HfMo2Si2C5 (R3m, rhombohedral)
functional: PET-OMat-S (machine-learned potential)
G_VRH: 50.82 GPa
VRH Young's modulus: 139.8 GPa
second-order elastic constant C11: 294.0 GPa
second-order elastic constant C12: 124.6 GPa
second-order elastic constant C13: 121.2 GPa
second-order elastic constant C33: 364.8 GPa

Ti4AuGaC2 (titanium gold gallium carbide) (P-6m2, hexagonal)
functional: SevenNet-0 (machine-learned potential)
G_VRH: 61.28 GPa
VRH Young's modulus: 158.4 GPa
second-order elastic constant C11: 220.2 GPa
second-order elastic constant C12: 90.68 GPa
second-order elastic constant C13: 81.38 GPa
second-order elastic constant C33: 200.6 GPa

Sr2CaIn2As4 (C2/m)
functional: DFT-PBEsol
G_VRH: 21.52 GPa
VRH Young's modulus: 55.50 GPa
Poisson's ratio (Hill): 0.290
longitudinal wave velocity of the polycrystalline aggregate: 3.736 km s⁻¹
polycrystalline transverse sound velocity: 2.033 km s⁻¹
Debye temperature from elastic wave velocities: 226.8 K

Pb3AsClBr2 (P4/mmm)
functional: DFT-r2SCAN
remark: doubtful: differences from other cells or methods may come from unequal k-meshes, smearings or other settings
G_VRH: 17.55 GPa
VRH Young's modulus: 45.56 GPa
second-order elastic constant C11: 88.64 GPa
second-order elastic constant C12: 14.57 GPa
second-order elastic constant C13: 10.32 GPa
second-order elastic constant C33: 90.64 GPa

intermetallic Ti3MoCo2Cu2 (P4mm, tetragonal)
functional: EAM (force field)
G_VRH: 42.07 GPa
VRH Young's modulus: 113.5 GPa
second-order elastic constant C11: 220.5 GPa
second-order elastic constant C12: 43.63 GPa
second-order elastic constant C13: 114.0 GPa
second-order elastic constant C33: 147.8 GPa

intermetallic RhCu2Al4 (Cmmm, orthorhombic)
functional: MACE-MPA-0 (machine-learned potential)
G_VRH: 72.38 GPa
VRH Young's modulus: 184.8 GPa
Poisson's ratio (Hill): 0.277
longitudinal wave velocity of the polycrystalline aggregate: 6.518 km s⁻¹
polycrystalline transverse sound velocity: 3.620 km s⁻¹
Debye temperature from elastic wave velocities: 492.1 K

Cs4Rb2OTe2 (C2/m, monoclinic)
functional: DFT-PBEsol
G_VRH: 7.96 GPa
VRH Young's modulus: 20.28 GPa
ω_max(Γ) of the simulation cell: 236.7 cm⁻¹
ΔE_mix vs. P-3m1 Cs6OTe2 and P-3m1 Rb6OTe2: 4.132 meV/atom
Poisson's ratio (Hill): 0.273
longitudinal wave velocity of the polycrystalline aggregate: 2.359 km s⁻¹

Ag2MgGeS2Te2 (Fmm2)
functional: PET-OMat-S (machine-learned potential)
G_VRH: 12.01 GPa
VRH Young's modulus: 32.99 GPa
Poisson's ratio (Hill): 0.373
longitudinal wave velocity of the polycrystalline aggregate: 3.523 km s⁻¹
polycrystalline transverse sound velocity: 1.584 km s⁻¹
Debye temperature from elastic wave velocities: 176.4 K